At the HSE06 level, Hg5Cl4 (C2/m, monoclinic) shows a calculated energy gap of 2.68 eV.
At the HSE06 level, La2OsI2 (R-3m, rhombohedral) shows a calculated energy gap of 0.55 eV.